Mg4ZrSiO8 (space group C2/m)
functional: rigid-ion Morse (force field)
unit-cell volume (28 atoms): 311.2 Å³

Ga4PSb3 (space group P3m1, trigonal)
functional: PET-OMat-S (machine-learned potential)
unit-cell volume (8 atoms): 221.5 Å³
volume per atom: 27.69 Å³

SrRuCoO6 (space group P-31m, trigonal)
functional: PET-OMat-S (machine-learned potential)
unit-cell volume (Z = 2): 241.2 Å³
volume per atom: 13.40 Å³

BaSrGa4O8 (space group F-43m)
functional: r2SCAN+D4
unit-cell volume (56 atoms): 721.7 Å³

HgPbS2 (space group P-4m2)
functional: r2SCAN+rVV10
unit-cell volume: 121.0 Å³
number of formula units Z: 1

Ca2MgPdZn (space group Imm2, orthorhombic)
functional: PBEsol
unit-cell volume: 232.6 Å³
number of atoms in the cell: 10
volume per atom: 23.26 Å³

AlN (space group Pm-3n)
functional: r2SCAN
unit-cell volume: 151.3 Å³
number of atoms in the cell: 12

CsAu2P (space group Cmcm)
functional: N12
unit-cell volume: 507.6 Å³
number of formula units Z: 4